When ZrNb3Al2C2 (P3m1) (wavelength: 450, thickness: 10) is calculated with DFT-PBEsol, the smallest eigenvalue of the plasma frequency tensor is 2.24 eV, the reflectance at 450 nm is 48 %, the −ε′/ε″ (450 nm) is 0.00, the lightness index L* is 74, the a* is 0.00 and the CIELAB yellow-blue coordinate b* is -1.

We ran DFT-r2SCAN on Tb₃NiAl₅ intermetallic (P6̄2m) and found that its mean atomic volume is 20 A^3/atom.

When LiZrIn₂ intermetallic (Fm3̄m) is calculated with DFT-r2SCAN, the mass density is 6.41 g/cm³, the ΔE vs. competing phases is 183 meV/atom, the atomisation energy per atom is 3.24 eV atom⁻¹ and the density of states at the Fermi level is 0.58 per eV per atom.

We ran DFT (LDA) on CaCu intermetallic (Pm3̄m) and found that its mean atomic volume is 20 A^3/atom.